| Formula | Symmetry | Functional | Remark | Result |
|---|---|---|---|---|
| monoclinic Ga1 In1 N2 | Cm, #8 | GFN1-xTB (tight binding) | - | volume of the unit cell 357.0 Å³; number of formula units Z 6 |
| rhombohedral Cs1 S1 Sc1 Se1 | R3m, #160 | r2SCAN | - | unit-cell volume (hexagonal axes) 331.9 Å³; number of atoms in the cell 12; volume per atom 27.66 Å³ |
| Mg2Sb2O5 | C2/c | PBE | - | unit cell volume 680.0 Å³; number of atoms in the cell 36 |
| orthorhombic Nb1 Ta1 W2 | Pmmm, #47 | PET-MAD-S 1.6 (machine-learned potential) | - | unit cell volume 67.57 Å³; number of atoms in the cell 4 |
| cubic Co1 Mn1 Sn1 Zr1 | F-43m, #216 | r²SCAN+rVV10 | doubtful: the cells may be in different spin or electronic states, so their differences needn't come from the stated change | cell volume (16 atoms) 239.8 Å³ |
| tetragonal Bi1 Cu1 O1 Te1 | P4/nmm, #129 | HSE06 | - | unit cell volume (Z = 2) 155.6 Å³; volume per atom 19.46 Å³ |
| monoclinic Au2 Ba2 In3 | C2/m, #12 | r2SCAN | - | unit cell volume 405.3 Å³; number of formula units Z 2; volume per atom 28.95 Å³ |
| wurtzite boron nitride | - | PET-MAD-S 1.6+D3(BJ) (machine-learned potential) | - | unit cell volume (4 atoms) 23.39 Å³ |